{"formula": "Ni₄PtTi", "sg": "P6/mmm", "xc": "DFT (r2SCAN)", "formation enthalpy [eV per atom]": -0.34}
{"formula": "ordered Sr₀.₅Ca₀.₅Ni₅", "sg": "Pmmm", "xc": "DFT (r2SCAN)", "magnetisation μ0M [T]": 0.37, "spin polarisation at the Fermi level [%]": -70}
{"formula": "Magnéli phase O₁₁V₆", "xc": "r2SCAN+U", "compression modulus [GPa]": 198}
{"formula": "SSiY₂", "sg": "I4₁/amd", "xc": "vdW-DF", "electronic density of states near the Fermi level (within about 0.4 eV) [states/eV per atom]": 0.255}
{"formula": "Bi₂NaRb₂Zn", "sg": "Ibam", "xc": "r2SCAN+rVV10", "theoretical band gap Eg [eV]": 0.00}
{"formula": "GaLa₃Zn₂", "sg": "Cmmm", "xc": "DFT (r2SCAN)", "interband contribution to ε2 at 0.5 eV": 41, "interband contribution to ε2 at 0.75 eV": 27, "interband contribution to ε2 at 1 eV": 36, "interband contribution to ε2 at 1.25 eV": 38, "interband contribution to ε2 at 1.5 eV": 32, "interband contribution to ε2 at 2 eV": 23}
{"formula": "CN₃Ti₆", "sg": "P2₁/m", "xc": "DFT (r2SCAN)", "CIELAB lightness L*": 76, "CIE a*": 1, "CIELAB yellow-blue coordinate b*": 4, "metric chroma C*ab": 4}
{"formula": "K₂NpPuSe₄", "sg": "P2/m", "xc": "r2SCAN+rVV10 shifted to the HSE06 gap", "theoretical onset energy in excess of the band gap Eg [eV]": 0.23, "E_onset (direct absorption, α = 10/μm) [eV]": 2.03, "direct absorption coefficient at 589 nm [per μm]": 16, "ideal PCE at 0.5 μm absorber thickness (direct transitions only) [%]": 24.6}
{"formula": "Co₂IrRu", "sg": "I4̄m2", "xc": "r2SCAN + SOC", "orbital moment of Ir for a-axis magnetisation [Bohr magnetons]": -0.045}
{"formula": "Br₂Mg₂Se", "sg": "P3̄m1", "xc": "r2SCAN+rVV10 shifted to the HSE06 gap", "E_onset (direct absorption, α = 1/μm) [eV]": 4.32, "theoretical onset energy in excess of the band gap Eg [eV]": 0.36, "E_onset (direct absorption, α = 10/μm) [eV]": 4.86, "direct absorption coefficient at 589 nm [per μm]": 0.00, "ideal PCE at 0.5 μm absorber thickness (direct transitions only) [%]": 0.0}
{"formula": "CoPtRh₆", "sg": "C2/m", "xc": "DFT (r2SCAN)", "nearest-neighbour Rh–Rh distance [angstrom]": 2.62, "minimum Co–Rh interatomic distance [angstrom]": 2.63, "minimum Rh–Pt interatomic distance [angstrom]": 2.69}
{"formula": "2-manganese tetraphosphide", "sg": "P1̄", "case": "n-type conduction", "xc": "HSE06 + SOC", "Seebeck coefficient at 900 K and a carrier concentration of 1e+18 cm⁻³ [uV/K]": -729, "Seebeck coefficient at 900 K and a carrier concentration of 1e+19 cm⁻³ [uV/K]": -532, "Seebeck coefficient at 900 K and a carrier concentration of 1e+20 cm⁻³ [uV/K]": -340, "Seebeck coefficient at 900 K and a carrier concentration of 1e+21 cm⁻³ [uV/K]": -178}
{"formula": "SnHf2SiO8", "sg": "Cmmm", "xc": "DFT (r2SCAN)", "remark": "doubtful: two programs disagree under PBEsol", "mean κ_lat (T = 300 K) [W/(m K)]": 18.75, "orientation-averaged phonon thermal conductivity at 300 K for isotopically pure material [W/(m K)]": 18.97}
{"formula": "SrNi₂(PO₄)₂·2H₂O", "sg": "C2/m", "xc": "r2SCAN+U", "minimum H–O interatomic distance [angstrom]": 0.97, "minimum P–O interatomic distance [angstrom]": 1.52, "minimum Ni–O interatomic distance [angstrom]": 2.04, "minimum Sr–O interatomic distance [angstrom]": 2.62}
{"formula": "CuMgO₂", "sg": "C2/m", "xc": "r2SCAN+rVV10", "average volume per atom [A^3/atom]": 9.7}
{"formula": "Ba2CoTeO6", "sg": "Fm-3m", "xc": "r2SCAN+U", "net magnetic moment μ [μ_B/atom]": 0.00}
{"formula": "CdCsErSe₃", "sg": "Cmcm", "xc": "r2SCAN+rVV10", "remark": "4f levels left out", "E_hull [meV atom⁻¹]": 0.0, "density ρ [g/cc]": 5.88}
{"formula": "AlMgSe₄Y", "sg": "Imma", "case": "point defect Zr_Y", "xc": "r2SCAN+rVV10 with HSE06 band edges", "number of unpaired electrons (q = +1)": 0.00, "number of unpaired electrons (q = 0)": 1}
{"formula": "AsInN₂Ti₄", "sg": "P6̄m2", "xc": "DFT (r2SCAN)", "mean Ti Bader volume [Å3]": 9.7, "mean In Bader volume [Å3]": 25.6, "mean As Bader volume [Å3]": 20.4, "mean N Bader volume [Å3]": 12.1}
{"formula": "Ca₃O₇Zr₂", "sg": "Cmcm", "xc": "G₀W₀@r2SCAN (with r2SCAN's spin-orbit coupling added)", "theoretical spin-orbit-corrected G0W0 minimum direct gap [eV]": 5.76, "theoretical difference between the direct and fundamental band gaps (G0W0+SOC) [eV]": 0.00}
{"formula": "scandium(III) sulfide", "sg": "C2/c", "xc": "DFT (r2SCAN)", "theoretical band gap Eg [eV]": 1.35, "observed": "Sc2S3 (Fddd): band gap = 2.8 eV"}
{"formula": "Ba₈CaSr₂", "sg": "P1̄", "case": "neutral point defect V_Sr, relative to the pure elements, supercell of 33 atoms", "xc": "DFT (PBEsol)", "formation enthalpy [eV]": 1.07}
{"formula": "BiF₈LiPb", "sg": "I4̄", "xc": "DFT (r2SCAN)", "valence-band separation Ev1 − Ev2 [eV]": 1.11}
{"formula": "TiW₃", "sg": "Fm3̄m", "xc": "DFT (r2SCAN)", "compression modulus [GPa]": 262}
{"formula": "Ta₂B(001) on LaOF(001)", "xc": "r2SCAN+rVV10", "remark": "this method failed a lab check: work of separation", "work of separation (WoS) [J m⁻²]": 1.38}
{"formula": "GeTeTh", "sg": "I4/mmm", "xc": "HSE06 + SOC", "intrinsic electrical conductivity divided by the relaxation time at 300 K [×10¹⁸ per Ω m s]": 110, "intrinsic electrical conductivity divided by the relaxation time at 600 K [×10¹⁸ per Ω m s]": 160, "intrinsic electrical conductivity divided by the relaxation time at 900 K [×10¹⁸ per Ω m s]": 200}
{"formula": "norbergite-type BFe₃O₆", "xc": "r2SCAN+U and HSE06", "highest polar longitudinal optical phonon frequency [cm-1]": 1090}
{"formula": "CO₂Ta₂W", "sg": "Amm2", "case": "lattice fixed to that of Ta₂WCN₂", "xc": "DFT (LDA)", "electronic density of states near the Fermi level (within about 0.2 eV) [states/eV per atom]": 0.567}
{"formula": "CNbScSn", "sg": "P6̄m2", "xc": "DFT (r2SCAN)", "real relative permittivity (n² − k²) at 633 nm": 0.48, "imaginary relative permittivity (2nk) at 633 nm": 19}
{"formula": "MoReS2Te2", "sg": "Cm", "xc": "r2SCAN+D3(BJ)", "average volume per atom [A^3/atom]": 21.5}
{"formula": "UHSeI", "sg": "R3m", "xc": "r2SCAN+rVV10", "net magnetic moment μ [μ_B/atom]": 0.50}
{"formula": "Mn₇O₄₈P₁₂Sb", "sg": "P1", "xc": "r2SCAN+U", "net magnetic moment μ [μ_B/atom]": 0.00}